Co7Ni [Fm-3m], (111) surface, ending in 4 Co over Co3Ni and, on the other side, ending in Co3Ni over 4 Co / DFT (r2SCAN) / average surface energy of the two slab faces: 2.30 J/m2 / directionally averaged mean tensile surface stress f: 2.6 N/m
orthorhombic AgBiCl₂S [#63] / r²SCAN + SOC (remark: The undoped crystal's own electrons and holes change the coefficient by 10 μV/K or more up to 10¹⁹ per cm³ at 900 K, and the second set's often at heavier doping and lower temperature too. Those values hang on the gap, and on giving electrons and holes the same relaxation time. r2SCAN usually makes a gap too narrow. HSE06 gives these bands a gap of 1.55 eV) / Seebeck coefficient at zero doping and 600 K with 1/τ(E) ∝ DOS(E): -540 μV K⁻¹ / Seebeck coefficient at zero doping and 900 K with 1/τ(E) ∝ DOS(E): -400 μV K⁻¹